DFT results

GaScN2 in R3m, on the lattice of GaAlN2
functional: r2SCAN
remark: doubtful
hole mass (harmonic mean over directions): 1.831 m_e

Cs3RbF4 in Pm-3m
functional: PBE
remark: doubtful
hole mass (harmonic mean over directions): 2.159 m_e

GaTaC2 in R3m
functional: PBE
hole mass (harmonic mean over directions): 1.575 m_e
shear modulus (Hill average): 65.23 GPa
Young's modulus (Hill average): 172.2 GPa
elastic constant C11: 287.0 GPa
elastic constant C12: 120.0 GPa

PbZnSSe in Pmm2, orthorhombic
functional: r2SCAN
hole mass (harmonic mean over directions): 0.547 m_e

AlB₂N₂P in I4̄m2, tetragonal, under biaxial strain of +1.2% in the (001) plane
functional: PBEsol
hole mass (harmonic mean over directions): 0.384 m_e
shear modulus (Hill average): 161.4 GPa
Young's modulus (Hill average): 383.1 GPa
elastic constant C11: 443.5 GPa
elastic constant C12: 29.47 GPa

AlB₂N₃ in Cm, monoclinic, under biaxial strain of -1.2% in the (001) plane
functional: rev-vdW-DF2
hole mass (harmonic mean over directions): 1.093 m_e
energy relative to the unstrained cell: 4.899 meV/atom
mean in-plane stress, positive in tension: -7.013 GPa

GaP, under biaxial strain of -1% in the (001) plane
functional: PBE
hole mass (harmonic mean over directions): 0.216 m_e
expt.: unstrained GaP (F-43m): hole mass 0.67 m_e (300 K)

K₃NaI₄ in Pm3̄m, cubic
functional: PBEsol
hole mass (harmonic mean over directions): 0.907 m_e
shear modulus (Hill average): 6.66 GPa
Young's modulus (Hill average): 17.16 GPa
highest zone-centre vibration of the computed cell: 122.7 cm⁻¹
energy of mixing from NaI and KI in the Fm-3m structure: 19.57 meV/atom
Poisson's ratio (Hill average): 0.288

Na3As-type Na₃Sb
functional: PBE
hole mass (harmonic mean over directions): 0.192 m_e

PbZnS₂ in P4̄m2, tetragonal, at the lattice parameters of CdZnS₂
functional: RPBE
hole mass (harmonic mean over directions): 0.482 m_e

rock salt NaF
functional: PBE
hole mass (harmonic mean over directions): 2.412 m_e

ZnTe, under biaxial strain of -2.4% in the (001) plane
functional: LAK
hole mass (harmonic mean over directions): 0.237 m_e
energy relative to the unstrained cell: 9.810 meV/atom
mean in-plane stress, positive in tension: -1.732 GPa
expt.: unstrained ZnTe (zincblende, F-43m): hole mass 0.6 m_e

Li2NaAs in Fm-3m
functional: SCAN
hole mass (harmonic mean over directions): 0.321 m_e
shear modulus (Hill average): 27.20 GPa
Young's modulus (Hill average): 64.45 GPa
elastic constant C11: 65.80 GPa

SrCa3Zn2N4 in Amm2
functional: optB88-vdW
hole mass (harmonic mean over directions): 0.787 m_e

InAl₂PAs₂ in I4̄m2, tetragonal, under biaxial strain of -0.75% in the (001) plane
functional: PBEsol
hole mass (harmonic mean over directions): 0.203 m_e
energy relative to the unstrained cell: 0.856 meV/atom
mean in-plane stress, positive in tension: -0.767 GPa

CsLuS2 in R-3m
functional: PBEsol
hole mass (harmonic mean over directions): 0.480 m_e
shear modulus (Hill average): 29.84 GPa
Young's modulus (Hill average): 74.06 GPa
elastic constant C11: 87.97 GPa
elastic constant C12: 23.03 GPa